Computed values

r2SCAN, an upper bound run on Bi6Mo2O18Te (Pc) finished: ferroelectric double-well depth = 1.4 meV per atom, ferroelectric switching barrier = 22.8 meV per atom